First-principles data

Al0.75Ga0.25P/AlP on GaP(001) by HSE06+SOC -> conduction-band offset (AlP minus Al0.75Ga0.25P) -0.150 eV, valence-band offset (Al0.75Ga0.25P minus AlP) 0.148 eV, theoretical bandgap of Al0.75Ga0.25P 2.206 eV, theoretical bandgap of AlP 2.204 eV
Al6Ga2Sr [P4/mmm] by r2SCAN -> plasma energy ħω_p 6.18 eV, Fermi velocity vF (rms) 8.60 ×10⁵ m/s, ρ·λ 12.0 ×10⁻¹⁶ Ω m², ωp,min 3.62 eV, largest principal plasma frequency 7.12 eV, ρ0λ along the best axis 9.27 ×10⁻¹⁶ Ω m²
non-crystalline Ta0.58Ga0.42O2.08 by r2SCAN with HSE06's shift (remark: a learned potential made the glass) -> theoretical Tauc gap 4.809 eV, refractive index (633 nm) 2.001
NpRbCl2F6 [Immm] by r2SCAN+rVV10 -> E above hull 77 meV atom⁻¹, cohesive energy per atom 4.17 eV atom⁻¹, ρ_calc 3.52 g/cm³, E_form (SOC) -2.824 eV atom⁻¹
Ga2AgY3 [P4/mmm] by r2SCAN -> interband contribution to ε2 at 0.5 eV 29, interband contribution to ε2 at 0.75 eV 24, interband contribution to ε2 at 1 eV 32, interband contribution to ε2 at 1.25 eV 33, interband contribution to ε2 at 1.5 eV 32, interband contribution to ε2 at 2 eV 26
ScAu4Sn [P6/mmm] by HSE06 -> volume per atom 19 Å³/atom
Ca2InAl [Amm2] by r2SCAN (remark: metallic, and in good metals electrons carry most of the heat) -> bulk-to-shear modulus ratio 1.43, longitudinal acoustic velocity 4.64 km/s, shear wave velocity 2.80 km/s, average elastic wave velocity vm 3.09 km/s, characteristic Debye temperature Θ 301 K, glass limit of κ_lat 0.61 W/(m K)
Zn9Ag2Mg [R-3m] by r2SCAN -> rigidity modulus 51.4 GPa, Young's modulus of elasticity 130 GPa, Poisson's ratio 0.26, ρ_calc 7.49 g/cm³, inverse volume compressibility 91.2 GPa, Ranganathan–Ostoja-Starzewski anisotropy index 0.04
Ga2CuBa8 [C2/m] by r2SCAN -> rigidity modulus 8.2 GPa, Young's modulus of elasticity 20.4 GPa, Poisson's ratio 0.24, ρ_calc 4.53 g/cm³, inverse volume compressibility 13.1 GPa, Ranganathan–Ostoja-Starzewski anisotropy index 0.65
Na2CdPaSe4 [P2/m] by r2SCAN+rVV10 -> absolute value of the spin moment μS at the Pa site (SOC included) 0.89 μ_B
ZrCr3Ge2 [P63/mmc] by r2SCAN+SOC -> magnetic polarization J (spin only) 0.25 T
Ruddlesden–Popper Sn2Ba3O7, evaluated at temperature T = 600 K by r2SCAN -> lattice contribution to the thermal conductivity 2.7 W/(m K), lattice thermal conductivity without isotope scattering 2.7 W/(m K), lattice thermal conductivity κL for 100 nm grains 2.1 W/(m K), lattice contribution to the thermal diffusivity 1.1 mm²/s, heat capacity at constant volume (Cv) 2.55 MJ/(m³ K), heat-capacity-weighted anharmonic linewidth (% of frequency) 5.5